First-principles data

* ordered Ba0.5Sr0.5 in #164: r2SCAN unit cell volume 245.3 Å³, number of atoms in the cell 4, volume per atom 61.31 Å³
* L12 Pt3Fe: r2SCAN (remark: not the ground state) unit cell volume (Z = 1) 58.91 Å³
* RuW in #51: vdW-DF2 unit cell volume 64.02 Å³, number of atoms in the cell 4
* Hf2ZrO in C2: PBEsol unit cell volume 270.6 Å³, number of formula units Z 4
* Cu5PtPd2 in #65: PET-OMat-S (machine-learned potential) unit cell volume (16 atoms) 212.5 Å³
* SnBaTe2 in #166: mBEEF unit cell volume (hexagonal axes, Z = 3) 461.1 Å³
* cubic CaZrO3 in Pm-3m: PBE unit cell volume (Z = 1) 70.86 Å³
* GaMgF5 in #15: PBEsol unit cell volume (Z = 4) 332.0 Å³
* NiCoMg4O6 in #12: PBEsol unit cell volume 221.5 Å³, number of atoms in the cell 24
* TaCsO2F2 in #123: r²SCAN+rVV10 unit cell volume (6 atoms) 100.1 Å³
* Ge3Si in #186: GFN1-xTB (tight binding) unit cell volume 189.7 Å³, number of formula units Z 2, volume per atom 23.71 Å³
* MoSeS in #12: PET-OMat-S+D3(BJ) (machine-learned potential) unit cell volume (Z = 8) 447.2 Å³